According to r2SCAN+rVV10, olivine-type BeAl2O4(100) on a rhombohedral LaAlO3(10-11) substrate has a W_sep of 2.25 J/m2, a d_min (film–substrate) of 1.76 Å and an interfacial dipole shift of 1.17 eV.
At the r2SCAN+rVV10 level, C2/m MgV2O6(001) on R-3m RbSmO2(0001) shows a W_sep of 0.31 J/m2, a d_min (film–substrate) of 2.93 Å and an interfacial dipole shift of 2.80 eV.
According to r2SCAN+rVV10, α-CaF2(110) on a scheelite-type CaWO4(001) substrate, coincidence cell 3 has a W_sep of 0.831 J/m2, a d_min (film–substrate) of 2.25 Å and an interfacial dipole shift of -1.17 eV.
According to r2SCAN+rVV10, cubic GeTe(110) on a tetragonal CuInS2(101) substrate has a W_sep of 0.54 J/m2, a d_min (film–substrate) of 2.42 Å and an interfacial dipole shift of -0.63 eV.